Q: What does PBEsol+DMFT give for N substituting for C (site 2 of 3) in TiTa2V3C3 (P3m1) (16.7% N)?
A: The largest persistent d-electron local moment in the paramagnet is 0.218 μB and the max. d-shell μ_inst is 1.863 μB.

Task: estimate the PBEsol+DMFT result for Ti2TaMoCo12 (Fmm2) (at 2.5 GPa).
Answer: largest persistent d-electron local moment in the paramagnet 0.323 μB, max. d-shell μ_inst 1.762 μB and ratio of the quasiparticle effective mass to the band mass 1.539

Q: What does PBEsol+DMFT give for NbTaS2Se2 (C2/m)?
A: The largest persistent d-electron local moment in the paramagnet is 0.161 μB, the max. d-shell μ_inst is 1.703 μB and the ratio of the quasiparticle effective mass to the band mass is 1.072.

Task: estimate the PBEsol+DMFT result for YMn8Fe4 (Immm).
Answer: largest persistent d-electron local moment in the paramagnet 1.116 μB and max. d-shell μ_inst 2.323 μB

Task: estimate the PBEsol+DMFT result for Mo2SSe3 (C2/m).
Answer: largest persistent d-electron local moment in the paramagnet 0.125 μB, max. d-shell μ_inst 1.796 μB and ratio of the quasiparticle effective mass to the band mass 1.113

Q: What does PBEsol+DMFT give for Ti3VSi2N2 (P-3m1)?
A: The largest persistent d-electron local moment in the paramagnet is 0.234 μB, the max. d-shell μ_inst is 1.844 μB and the ratio of the quasiparticle effective mass to the band mass is 1.206.

Q: What does PBEsol+DMFT give for Sc2MnCo3 (Cmmm) (on the lattice of Sc2MnRh3)?
A: The largest persistent d-electron local moment in the paramagnet is 3.564 μB and the max. d-shell μ_inst is 3.720 μB.

Task: estimate the PBEsol+DMFT result for Ti2WP2 (P4/mbm).
Answer: largest persistent d-electron local moment in the paramagnet 0.111 μB, max. d-shell μ_inst 1.610 μB and ratio of the quasiparticle effective mass to the band mass 1.090